DFT results

1. Ca3C3Te (P-6m2): r²SCAN+rVV10 computed smallest direct gap 1.72 eV